First-principles data

At the r2SCAN meta-GGA level, monoclinic Sc$_{6}$S$_{5}$ (space group C2/m) shows a Δ$_{SC}$ of 0.022 meV, a superconducting London penetration depth of 94 nm, a superconducting coherence length of 2000 nm, a phonon-enhanced Sommerfeld coefficient of 17 mJ/(K² mol of formula units), a density of states at the Fermi level for both spins of 0.47 per eV per atom and a ħω_p of 2.4 eV.